[r2SCAN meta-GGA] Ti8C5 [R-3m]: linear strain along a (%) per 1% increase in volume = 0.30, relative change in cell parameter c (%) for a relative volume change of 1% = 0.39
[r2SCAN meta-GGA] Ga4Ir4Sr3 [I-43m], dilute Nb solute (remark: it replaces Ga; with a chemical potential of -1.1 eV for the replaced atom): dissolution energy from the elemental solute = 0.30 eV